DFT results

According to r2SCAN, orthorhombic Hf₂MnN (Cmcm) (remark: another spin order may be lower) has a net moment per formula unit of 3.65 μB.
At the PBE level, tetragonal InK₂Li₃S₄ (P4₂/mcm) shows a net moment per formula unit of 0.00 μB.
According to r²SCAN+D4, monoclinic Li₂N₂O₅ (C2) has a net moment per formula unit of 0.00 μB.
According to r²SCAN+rVV10, weberite-type calcium pyroantimonate has a net moment per formula unit of 0.00 μB.
At the r²SCAN+U level, NaCuPt2O6 (Cmmm) (remark: the magnetic order is undecided) shows a net moment per formula unit of 1.83 μB.
According to PBEsol, YCo2P2 (P4/nmm) has a net moment per formula unit of 0.35 μB.
At the r2SCAN level, RbLiSn2 (Fd-3m) shows a net moment per formula unit of 0.00 μB.
At the r2SCAN level, Zr2Nb2C3 (C2/m) shows a net moment per formula unit of 0.00 μB.
According to r2SCAN, tetragonal CrIrPt₂ (P4/mmm) has a net moment per formula unit of 2.5 μB.
According to r²SCAN+rVV10, tetragonal Bi₄NiPa₂ (P4̄m2) has a net moment per formula unit of 0.00 μB.
According to r2SCAN, monoclinic CuO₄Ru (P2₁/c) has a net moment per formula unit of 0.00 μB.
At the HSE06 level, monoclinic Co₂Fe₇Ge₂Mn₅ (Pm) (remark: another spin order may be lower) shows a net moment per formula unit of 41.48 μB.
At the HSE06+D3 level, cubic Br₃GaH₅N (P2₁3) shows a net moment per formula unit of 0.00 μB.
According to LDA, tetragonal rubidium iron tetrafluoride (P4/mmm) has a net moment per formula unit of 0.00 μB.
According to r2SCAN, orthorhombic O₅WZn₃ (Cmc2₁) has a net moment per formula unit of 0.00 μB.
According to r2SCAN, tetragonal BRh₅RuZr₂ (I4mm) has a net moment per formula unit of 0.00 μB.